Calculated properties

Formula  Space group  Theory  Result
Cs2ReCl6  Fm-3m  r2SCAN+rVV10  principal component of the electric field gradient at the cesium site 0.034 ×10²¹ V/m²; EFG asymmetry parameter η at the Cs site 0.00; modulus of the cesium nuclear quadrupole coupling e²Qq/h 0.0028 MHz; highest Cs NQR frequency 0.0006 MHz; principal component of the electric field gradient at the chlorine site 14.5 ×10²¹ V/m²; EFG asymmetry parameter η at the Cl site 0.00
F7 Mo1 Tl4  #12  r2SCAN+U  principal component of the electric field gradient at the molybdenum site 6.94 ×10²¹ V/m²; EFG asymmetry parameter η at the Mo site 0.80; modulus of the molybdenum nuclear quadrupole coupling e²Qq/h 3.69 MHz; highest Mo NQR frequency 1.01 MHz
B2 In1 Ir3  #51  r2SCAN  principal component of the electric field gradient at the indium site -7.55 ×10²¹ V/m²; EFG asymmetry parameter η at the In site 0.14; modulus of the indium nuclear quadrupole coupling e²Qq/h 141 MHz; highest In NQR frequency 23.5 MHz
Hf1 Se4 Ta1  #10  r2SCAN+rVV10  principal component of the electric field gradient at the hafnium site -10.8 ×10²¹ V/m²; EFG asymmetry parameter η at the Hf site 0.30; modulus of the hafnium nuclear quadrupole coupling e²Qq/h 880 MHz; highest Hf NQR frequency 187 MHz; principal component of the electric field gradient at the tantalum site -13.9 ×10²¹ V/m²; EFG asymmetry parameter η at the Ta site 0.35